Q: What does r2SCAN+rVV10 give for HgCdTe2 (space group I-42d, no. 122)?
A: The elastic constant (C11) is 53.1 GPa, the elastic constant (C12) is 37.8 GPa, the elastic constant (C13) is 37.9 GPa, the elastic constant (C33) is 53.3 GPa, the elastic constant (C44) is 19.7 GPa and the elastic constant (C66) is 19.6 GPa.